First-principles data

| crystal | symmetry | functional | colour CIELAB (L*) | colour CIELAB (a*) | colour CIELAB (b*) | colour CIELAB (C*) |
|---|---|---|---|---|---|---|
| Sr2AgSn8 | No. 123 | r2SCAN | 91 | 0.00 | 4 | 4 |
| Mo5CrGa2 | No. 115 | r2SCAN | 82 | 0.00 | 3 | 3 |
| AcC2 | No. 139 | r2SCAN | 92 | -8 | 34 | 35 |
| LaYPd4Ge2 | No. 187 | r2SCAN | 64 | 8 | -2 | 8 |
| La2NiAu3Al4 | No. 115 | r2SCAN | 76 | -1 | -1 | 1 |
| Ba2PdAg | P21/m | r2SCAN | 72 | -1 | 4 | 4 |
| Ba2Pd6GaGe | No. 12 | r2SCAN | 77 | -1 | -4 | 4 |
| Co2Pd | No. 227 | r2SCAN | 81 | -1 | 0.00 | 1 |
| ZrNb2C2 | Immm | r2SCAN | 74 | 0.00 | 0.00 | 0.00 |
| Mg3Rh2Ga2 | No. 166 | r2SCAN | 77 | 0.00 | 5 | 5 |
| Pd5PtZn6 | No. 71 | r2SCAN | 79 | 5 | 6 | 8 |
| La3RhPd2Sn3 | No. 189 | r2SCAN | 75 | 1 | 1 | 2 |
| Ag4In3Sn2 | No. 12 | r2SCAN | 89 | 1 | 0.00 | 1 |
| Sr2CuN | No. 63 | r2SCAN | 71 | -1 | 6 | 6 |
| Yb3Ag2 | No. 127 | r2SCAN | 86 | -1 | 2 | 2 |
| ZrCu2Ge2 | No. 139 | r2SCAN | 79 | -3 | 7 | 7 |
| L12 LuPt3 | - | r2SCAN | 79 | -4 | -9 | 10 |
| Zr4SbAs2P | No. 187 | r2SCAN | 75 | 3 | 8 | 8 |
| CaMgZn2Ga2 | No. 164 | r2SCAN | 82 | 0.00 | -4 | 4 |
| Ti2V3Co | No. 166 | r2SCAN | 82 | 2 | 5 | 5 |
| SrAg2Al5 | No. 71 | r2SCAN | 84 | -4 | -1 | 4 |
| LaYCu4Sn4 | No. 99 | r2SCAN | 79 | 0.00 | 1 | 1 |
| MgAl | No. 63 | r2SCAN | 93 | 0.00 | 0.00 | 0.00 |
| Ni2CuAl | P4/mmm | r2SCAN | 81 | 2 | 4 | 5 |